DFT results

When BaFeO3 (space group I4/mmm) is calculated with DFT-r2SCAN, the cell volume (Z = 4) is 248.4 Å³.